According to r2SCAN+rVV10, ZrTi4WO13 in C2/m has a volume of the conventional unit cell of 908.2 Å³ and a number of atoms in the cell of 76.